Crystal	Symmetry	System	Functional	Result
monoclinic Mg2NiTa2O8 (magnesium nickel tantalum oxide)	C2/c, No. 15	-	r²SCAN+U	mean onsite force constant of the magnesium atoms 187 N/m; mean onsite force constant of the nickel atoms 172 N/m; mean onsite force constant of the tantalum atoms 589 N/m; mean onsite force constant of the oxygen atoms 242 N/m
orthorhombic CaRu2O6 (calcium ruthenium oxide)	Pnma, No. 62	-	r2SCAN meta-GGA	square root of the a-axis mean-square displacement of O at 298 K 0.076 angstrom; root-mean-square displacement of oxygen atoms along b at 298 K 0.072 angstrom; root-mean-square displacement of oxygen along the c axis at 298 K 0.077 angstrom
diamond-cubic Si	-	Co_i migration, neutral charge state, unpaired electrons: 1	RPA+ on r²SCAN's orbitals	3D migration barrier 0.31 eV
BaZn3Al4	P4/mmm	-	r2SCAN meta-GGA	unscreened Drude plasma energy 5.45 eV; minimum Drude plasma frequency over polarization directions 3.09 eV; lowest plasmon energy 11.93 eV; quasi-static Q_LSPR (−ε_1/ε_2) at 633 nm 0.00; solar absorptance at zero transmittance 36 %; T_vis of a 10 nm film 17 %
Fm-3m BaS(100) on Fm-3m KCl(100)	-	-	r²SCAN+rVV10	work of separation 0.595 J/m2; smallest cross-interface atomic separation 3.18 angstrom; potential step due to the interface dipole 0.113 eV
V3Cr4Mn	P4/mmm	-	r2SCAN meta-GGA	worst-axis ρ_0λ 25.1 ×10⁻¹⁶ Ω m²; current spin polarization -21 %
tetragonal CaCeN2 (calcium cerium nitride)	I4_1/amd, No. 141	-	r2SCAN meta-GGA	E_form -1.52 eV/atom
triclinic C22H36N6NiO2S4	P-1, No. 2	-	r²SCAN+rVV10	average volume per atom 9.3 Å³/atom
rhombohedral Na2HfWO6 (sodium hafnium tungsten oxide)	R-3, No. 148	-	r2SCAN meta-GGA	electron effective mass for density of states calculations 3.5 m0; effective density of states at the conduction band edge at 300 K 1.6e+20 cm⁻³; E_CB2 − E_CB1 0.00 eV; m_h* 4.4 m0; DOS effective mass m*_DOS (holes) 16 m0; effective density of states at the valence band edge at 300 K 1.6e+21 cm⁻³
tetragonal MgGa4Al4 intermetallic	I4/mmm, No. 139	-	r2SCAN meta-GGA	electric field gradient V_zz at Mg -0.17 ×10²¹ V/m²; asymmetry parameter η of the Mg EFG tensor 0.00; modulus of the magnesium nuclear quadrupole coupling e²Qq/h 0.835 MHz; maximum magnesium nuclear quadrupole resonance (NQR) frequency 0.250 MHz; electric field gradient V_zz at Ga 2.33 ×10²¹ V/m²; asymmetry parameter η of the Ga EFG tensor 0.69
monoclinic AlB5N6	C2, No. 5	(100) surface plane, 7.9 Å film	HISS	surface ionization potential 8.30 eV
cubic DyRh3C (dysprosium rhodium carbide)	Pm-3m, No. 221	-	r2SCAN meta-GGA	average volume per atom 14.2 Å³/atom